| Compound | Symmetry | Theory | Remark | Energy relative to the composition-weighted average of Na3PoF and Ag3PoF in their Pm-3m forms [meV atom⁻¹] |
|---|---|---|---|---|
| NaAg5Po2F2 | I4/mmm | r²SCAN | doubtful: the cell and its end members may not have kept one structure | -17.81 |